Q: What does r2SCAN+rVV10 with HSE06 band edges give for Ni on Rh's site in RhSF (space group P3m1) (remark: further charges may be stable)?
A: The zero phonon line (hole capture at charge -1) is 1.24 eV, the relaxation energy (hole capture at charge -1) is 0.27 eV, the mean phonon energy (hole capture at charge -1) is 28 meV, the lower bound on the Huang Rhys factor (hole capture at charge -1) is 9.5, the classical barrier to nonradiative capture (hole capture at charge -1) is 0.87 eV and the emission peak if radiative (hole capture at charge -1) is 0.97 eV.

Task: estimate the r2SCAN+rVV10 result for Pm-3m SrHg (110) deposited on R3m germanium telluride (11-20).
Answer: shortest distance across 2.70 Å and interface dipole -1.53 eV

Task: estimate the r2SCAN+rVV10 result for Ba3InBi (space group C2/m).
Answer: wavelength (dip in reflectance) 440 nm and reflectance (dip in reflectance) 38 %

Q: What does r2SCAN+rVV10 with HSE06 band edges give for Mg on Ga's site in Ag2Ga2TeSe3 (space group C2) (in the growth that favours it most)?
A: The formation energy with Fermi level at valence band top (charge 0) is 1.30 eV and the formation energy with Fermi level at valence band top (charge -1) is 1.34 eV.